Task: estimate the r2SCAN+rVV10 result for the gold tin sulfide Au2SnS3 (Cmc21).
Answer: electrons per atom (filled shells, Au 5d) 9.6, band centre from the valence band top (filled shells, Au 5d) -2.98 eV, electrons per atom (filled shells, Sn 5s) 1.2, band centre from the valence band top (filled shells, Sn 5s) -8.79 eV, electrons per atom (filled shells, Sn 5p) 2.0 and electrons per atom (filled shells, S 3p) 4.6

Task: estimate the r²SCAN result for CF2La6N3 (C2/m).
Answer: electrons per atom (filled shells, N 2p) 3.9, band centre from the Fermi level (filled shells, N 2p) -3.06 eV, electrons per atom (filled shells, F 2p) 5.5 and band centre from the Fermi level (filled shells, F 2p) -8.11 eV

Task: estimate the r²SCAN result for Mn3Al intermetallic (Pmmm).
Answer: electrons per atom (filled shells, Mn 3d) 5.7, band centre from the Fermi level (filled shells, Mn 3d) -2.80 eV, electrons per atom (filled shells, Al 3p) 2.7 and band centre from the Fermi level (filled shells, Al 3p) -3.52 eV

Q: What does r²SCAN give for Mg2ZrRh3 intermetallic (P4/mmm)?
A: The electrons per atom (filled shells, Zr 4d) is 2.9, the band centre from the Fermi level (filled shells, Zr 4d) is -3.06 eV, the electrons per atom (filled shells, Rh 4d) is 8.6 and the band centre from the Fermi level (filled shells, Rh 4d) is -2.38 eV.

Task: estimate the r²SCAN result for Mg4SnBi intermetallic (C2/m).
Answer: electrons per atom (filled shells, Sn 5s) 1.7, band centre from the Fermi level (filled shells, Sn 5s) -8.60 eV, electrons per atom (filled shells, Sn 5p) 4.5, band centre from the Fermi level (filled shells, Sn 5p) -3.21 eV, electrons per atom (filled shells, Bi 6s) 1.9 and band centre from the Fermi level (filled shells, Bi 6s) -12.09 eV

Q: What does r²SCAN give for La2NSc2Si2 (I4/mmm)?
A: The electrons per atom (filled shells, La 5d) is 2.1, the band centre from the Fermi level (filled shells, La 5d) is -2.10 eV, the electrons per atom (filled shells, La 4f) is 0.1, the band centre from the Fermi level (filled shells, La 4f) is -1.76 eV, the electrons per atom (filled shells, Sc 3d) is 1.6 and the band centre from the Fermi level (filled shells, Sc 3d) is -2.67 eV.

Q: What does r²SCAN give for MnPt9Sn2 intermetallic (P4/mmm)?
A: The electrons per atom (filled shells, Sn 5p) is 2.5 and the band centre from the Fermi level (filled shells, Sn 5p) is -5.25 eV.

Task: estimate the r²SCAN result for VWNi6 intermetallic (Pmm2).
Answer: electrons per atom (filled shells, V 3d) 3.9, band centre from the Fermi level (filled shells, V 3d) -2.51 eV, electrons per atom (filled shells, W 5d) 5.1, band centre from the Fermi level (filled shells, W 5d) -3.69 eV, electrons per atom (filled shells, Ni 3d) 8.8 and band centre from the Fermi level (filled shells, Ni 3d) -2.38 eV

Task: estimate the r2SCAN+rVV10 result for CsCu2Br2Cl (Cmcm).
Answer: electrons per atom (filled shells, Cl 3p) 5.6 and band centre from the valence band top (filled shells, Cl 3p) -4.88 eV

Task: estimate the r²SCAN result for LaNiAuSn2 intermetallic (P4/nmm).
Answer: electrons per atom (filled shells, Au 5d) 9.6, band centre from the Fermi level (filled shells, Au 5d) -4.88 eV, electrons per atom (filled shells, Sn 5s) 1.4, band centre from the Fermi level (filled shells, Sn 5s) -7.75 eV, electrons per atom (filled shells, Sn 5p) 2.9 and band centre from the Fermi level (filled shells, Sn 5p) -3.01 eV

Task: estimate the r2SCAN+rVV10 result for C8H6N4O8 (P21/c).
Answer: electrons per atom (filled shells, C 2p) 2.7, band centre from the valence band top (filled shells, C 2p) -4.76 eV, electrons per atom (filled shells, H 1s) 0.7, band centre from the valence band top (filled shells, H 1s) -5.35 eV, electrons per atom (filled shells, O 2p) 4.2 and band centre from the valence band top (filled shells, O 2p) -3.96 eV

Task: estimate the r2SCAN+rVV10 result for C7H5NO5 (P-1).
Answer: electrons per atom (filled shells, N 2p) 1.8 and band centre from the valence band top (filled shells, N 2p) -7.52 eV

Task: estimate the r2SCAN+rVV10 result for the lanthanum thorium selenide LaTh4Se5 (C2/m).
Answer: electrons per atom (filled shells, Se 4p) 4.2 and band centre from the Fermi level (filled shells, Se 4p) -5.01 eV

Q: What does r²SCAN give for the silver gold fluoride Ag5AuF8 (I-4)?
A: The electrons per atom (filled shells, Ag 4d) is 9.9, the band centre from the valence band top (filled shells, Ag 4d) is -1.29 eV, the electrons per atom (filled shells, Au 5d) is 8.7, the band centre from the valence band top (filled shells, Au 5d) is -4.66 eV, the electrons per atom (filled shells, F 2p) is 5.6 and the band centre from the valence band top (filled shells, F 2p) is -4.26 eV.

Task: estimate the r²SCAN result for the calcium copper zinc arsenide Ca3Cu2Zn2As4 (P-3m1).
Answer: electrons per atom (filled shells, As 4p) 4.8 and band centre from the valence band top (filled shells, As 4p) -3.51 eV

Q: What does r2SCAN+rVV10 give for AuClFRb3 (P21/m)?
A: The electrons per atom (filled shells, F 2p) is 5.9 and the band centre from the valence band top (filled shells, F 2p) is -2.29 eV.

Task: estimate the r2SCAN+rVV10 result for C15H12ClNO5 (P-1).
Answer: electrons per atom (filled shells, C 2p) 2.7, band centre from the valence band top (filled shells, C 2p) -4.21 eV, electrons per atom (filled shells, H 1s) 0.7, band centre from the valence band top (filled shells, H 1s) -4.98 eV, electrons per atom (filled shells, O 2p) 4.5 and band centre from the valence band top (filled shells, O 2p) -3.20 eV

Q: What does r2SCAN+U give for Fe3O4 (P2/m)?
A: The electrons per atom (filled shells, Fe 3d) is 5.8, the band centre from the valence band top (filled shells, Fe 3d) is -6.04 eV, the electrons per atom (filled shells, O 2p) is 5.2 and the band centre from the valence band top (filled shells, O 2p) is -4.69 eV.

Task: estimate the r²SCAN result for the niobium vanadium antimonide NbVSb4 (Cm).
Answer: electrons per atom (filled shells, Sb 5p) 3.3 and band centre from the Fermi level (filled shells, Sb 5p) -3.26 eV

Q: What does r²SCAN give for Na8O18PbSi6 (R-3m)?
A: The electrons per atom (filled shells, Pb 6s) is 0.8, the band centre from the valence band top (filled shells, Pb 6s) is -7.41 eV, the electrons per atom (filled shells, Pb 6p) is 0.9, the band centre from the valence band top (filled shells, Pb 6p) is -3.93 eV, the electrons per atom (filled shells, Si 3p) is 0.9 and the band centre from the valence band top (filled shells, Si 3p) is -4.01 eV.

Task: estimate the r2SCAN+rVV10 result for the rubidium yttrium hafnium sulfide Rb3Y3HfS8 (R-3m).
Answer: electrons per atom (filled shells, Rb 4p) 6.0, band centre from the valence band top (filled shells, Rb 4p) -10.14 eV, electrons per atom (filled shells, Y 4d) 1.7, electrons per atom (filled shells, Hf 5d) 2.5, electrons per atom (filled shells, S 3p) 4.9 and band centre from the valence band top (filled shells, S 3p) -1.61 eV

Q: What does r²SCAN give for PSbSc4Se2 (P2/m)?
A: The electrons per atom (filled shells, P 3p) is 4.1, the band centre from the Fermi level (filled shells, P 3p) is -3.55 eV, the electrons per atom (filled shells, Se 4p) is 4.8 and the band centre from the Fermi level (filled shells, Se 4p) is -4.74 eV.

Task: estimate the r2SCAN+U+rVV10 result for Cs3Cr2SnCl9 (C2).
Answer: electrons per atom (filled shells, Sn 5p) 1.4, electrons per atom (filled shells, Cl 3p) 5.6 and band centre from the valence band top (filled shells, Cl 3p) -3.71 eV

Task: estimate the r²SCAN result for the europium indium nitride EuInN (P4/nmm).
Answer: electrons per atom (filled shells, Eu 5d) 1.3, band centre from the Fermi level (filled shells, Eu 5d) -2.88 eV, electrons per atom (filled shells, Eu 4f) 6.7, band centre from the Fermi level (filled shells, Eu 4f) -0.34 eV, electrons per atom (filled shells, In 5s) 1.0 and band centre from the Fermi level (filled shells, In 5s) -5.76 eV